r2SCAN with HSE06 band edges predicts that Si on Ga's site in CaLaGa3S7 (space group P21) (site 2a at 0.45 0.5 0.9, in the growth that favours it most) has a charge-state +1 formation energy (E_F at the VB maximum) of -1.52 eV and a charge-state -1 formation energy (E_F at the VB maximum) of 3.61 eV.

r2SCAN with HSE06 band edges predicts that a cadmium interstitial (Cd_i) in Cd2P6O17 (space group P21/c, monoclinic) (growth conditions most conducive to defect formation) (remark: further charges may be stable; By its imaginary polar vibration the perfect crystal would distort at 0 K, and these numbers are for the undistorted form) has a charge-state +2 formation energy (E_F at the VB maximum) of -4.42 eV, a charge-state +1 formation energy (E_F at the VB maximum) of -0.37 eV and a charge-state 0 formation energy (E_F at the VB maximum) of 3.67 eV.

vdW-DF-cx predicts that PdPt4 (space group C2/m, monoclinic) (12 GPa) has a volume of 14.4 Å³ per atom.

r2SCAN+rVV10 gives Bi2Ge3S6 (space group R3m, rhombohedral) an ε_2 at 3 eV excluding the intraband (Drude) term of 20 and an ε_2 at 5 eV excluding the intraband (Drude) term of 7.8.